Calculated properties

MgHf2Rh in P4mm, at 6 GPa
functional: HSE06
calculated VBM–CBM gap: 0.00 eV

defect stannite ZnGa2S4
functional: HSE06
calculated VBM–CBM gap: 3.13 eV

Ag8BiGa7Se8S8 in #1
functional: r²SCANh
calculated VBM–CBM gap: 1.81 eV

TaBO4 in I41/amd
functional: HSE06
calculated VBM–CBM gap: 5.25 eV

Ba2Sr2Y2Cu6O13 in #42
functional: HSE06
calculated VBM–CBM gap: 2.13 eV

stannite Cu2ZnGeS4, (001) biaxial strain, ε = -1.5%
functional: HSE06
calculated VBM–CBM gap: 1.77 eV
lab value: unstrained Cu2ZnGeS4 (stannite, I-42m): band gap = 2.25 eV (300 K, direct)

(110)-oriented LaYAgCu surface in #216, t_film = 12.7 Å
functional: HSE06
calculated VBM–CBM gap: 0.00 eV

Ti2Nb3Co5 in #123
functional: HSE06
calculated VBM–CBM gap: 0.00 eV

Mg3Sn2ZnO6 in #99, pressure: 3 GPa
functional: DD-r²SCANH
calculated VBM–CBM gap: 3.09 eV

NaCeO2 in #141
functional: HSE06
calculated VBM–CBM gap: 2.56 eV

Cr5O9 in #2
functional: HSE06
calculated VBM–CBM gap: 0.00 eV

ZrSn2S3Se3 in #156
functional: HSE06+D3(BJ)
calculated VBM–CBM gap: 1.13 eV